When tetragonal Ga$_{33}$Co$_{34}$Hf$_{3}$ [#83] is calculated with DFT (r2SCAN), the volume of the unit cell (Z = 1) is 847.0 Å³.
We ran DFT (LDA) on monoclinic AlGa$_{2}$N$_{2}$Sb [#8] and found that its unit cell volume (Z = 2) is 179.2 Å³.
When tetragonal Al$_{2}$GaTa [#139] is calculated with DFT (r2SCAN), the conventional cell volume (8 atoms) is 125.0 Å³ and the volume per atom is 15.62 Å³.
We ran DFT (r2SCAN) on tetragonal Be$_{8}$Zn$_{2}$Li$_{3}$B$_{3}$O$_{16}$ [#81] and found that its conventional cell volume is 238.7 Å³ and its number of formula units Z is 1.
When Sn3Se2Te [Immm] is calculated with PET-MAD-S 1.6 (machine-learned potential), the volume of the conventional unit cell is 349.7 Å³ and the number of atoms in the cell is 12.
We ran MS2 on PbBiO2Cl [Cmcm] and found that its unit cell volume (Z = 4) is 387.0 Å³.
We ran vdW-DF-cx on orthorhombic ZnGeO$_{2}$ [#36] and found that its unit cell volume is 186.7 Å³, its number of atoms in the cell is 16 and its volume per atom is 11.67 Å³.
When tetragonal AgInTe$_{2}$ (silver indium telluride) [#115] is calculated with LAK, the conventional cell volume is 145.3 Å³ and the number of formula units Z is 1.